Calculated properties

| crystal | method | remark | result |
|---|---|---|---|
| BaNiO₃(112̄0) (P6₃/mmc) grown on AlN(101̄0) (P6₃mc), fit 2 | r²SCAN+rVV10 with HSE06 band edges | - | valence-band edge of BaNiO$_3$ above that of AlN -0.497 eV; conduction-band edge of BaNiO$_3$ above that of AlN -2.94 eV |
| SrMoO$_4$(001) on a SrMg$_2$As$_2$(0001) substrate | r²SCAN+rVV10 with HSE06 band edges | - | valence-band edge of SrMoO$_4$ above that of SrMg$_2$As$_2$ -4.14 eV; conduction-band edge of SrMoO$_4$ above that of SrMg$_2$As$_2$ -0.82 eV |
| CsCuO(100) on a BaTiF$_6$(10$\bar{1}$0) substrate | r²SCAN+rVV10 with HSE06 band edges | - | valence-band edge of CsCuO above that of BaTiF$_6$ 5.83 eV; conduction-band edge of CsCuO above that of BaTiF$_6$ 1.38 eV |
| GaP(110) on a SiGe(110) substrate | r²SCAN+rVV10 with dielectric-dependent hybrid r²SCAN band edges | not checked against measurements | valence-band edge of GaP above that of SiGe -0.87 eV; conduction-band edge of GaP above that of SiGe 0.42 eV |
| cubic CdS(100) on an AlGaAs$_2$(001) [zincblende (100)] substrate, fit 4 | r²SCAN+rVV10 with HSE06 band edges | not checked against measurements | valence-band edge of CdS above that of AlGaAs$_2$ -1.11 eV; conduction-band edge of CdS above that of AlGaAs$_2$ -0.75 eV |
| Ag$_2$O(110) on a SrCuAs(10$\bar{1}$2) substrate | r²SCAN+rVV10 with HSE06 band edges | - | valence-band edge of Ag$_2$O above that of SrCuAs -1.00 eV; conduction-band edge of Ag$_2$O above that of SrCuAs -0.49 eV |
| Fm-3m KI(100) on Fd-3m Si(100) | r²SCAN+rVV10 with HSE06 band edges | - | valence-band edge of KI above that of Si -1.63 eV; conduction-band edge of KI above that of Si 1.96 eV |
| BaZrO$_3$(110) on a Ba$_4$Ta$_2$O$_9$(10$\bar{1}$0) substrate | r²SCAN+rVV10 with HSE06 band edges | - | valence-band edge of BaZrO$_3$ above that of Ba$_4$Ta$_2$O$_9$ -1.75 eV; conduction-band edge of BaZrO$_3$ above that of Ba$_4$Ta$_2$O$_9$ -2.67 eV |
| Ba$_3$In$_2$O$_6$(001) on a Ge(100) substrate | r²SCAN+rVV10 with HSE06 band edges | - | valence-band edge of Ba$_3$In$_2$O$_6$ above that of Ge -2.83 eV; conduction-band edge of Ba$_3$In$_2$O$_6$ above that of Ge -1.38 eV |
| NaInSe$_2$(10$\bar{1}$4) on a Li$_2$Te(111) substrate | r²SCAN+rVV10 with HSE06 band edges | - | valence-band edge of NaInSe$_2$ above that of Li$_2$Te -0.66 eV; conduction-band edge of NaInSe$_2$ above that of Li$_2$Te -1.80 eV |
| Ba$_2$NF(10$\bar{1}$4) on a cubic GeTe(110) substrate | r²SCAN+rVV10 with HSE06 band edges | - | valence-band edge of Ba$_2$NF above that of GeTe -1.17 eV; conduction-band edge of Ba$_2$NF above that of GeTe 0.38 eV |
| CdO(100) on a SnO$_2$(110) substrate | r²SCAN+rVV10 with HSE06 band edges | - | valence-band edge of CdO above that of SnO$_2$ 0.258 eV; conduction-band edge of CdO above that of SnO$_2$ -1.72 eV |
| GeSb$_2$Te$_4$(0001) on a Ba$_2$HfS$_4$(101) substrate | r²SCAN+rVV10 with HSE06 band edges | - | valence-band edge of GeSb$_2$Te$_4$ above that of Ba$_2$HfS$_4$ 0.940 eV; conduction-band edge of GeSb$_2$Te$_4$ above that of Ba$_2$HfS$_4$ -0.455 eV |
| OsP$_2$(101) on a Ge(100) substrate | r²SCAN+rVV10 with HSE06 band edges | - | valence-band edge of OsP$_2$ above that of Ge -0.786 eV; conduction-band edge of OsP$_2$ above that of Ge -0.0801 eV |
| Pnma CaSnO3(100) on Pnma Bi2S3(100) | r²SCAN+rVV10 with HSE06 band edges | - | valence-band edge of CaSnO$_3$ above that of Bi$_2$S$_3$ -1.78 eV; conduction-band edge of CaSnO$_3$ above that of Bi$_2$S$_3$ 0.800 eV |
| P63mc BeO(11-20) on P3121 Te(10-10) | r²SCAN+rVV10 with HSE06 band edges | - | valence-band edge of BeO above that of Te -3.75 eV; conduction-band edge of BeO above that of Te 5.43 eV |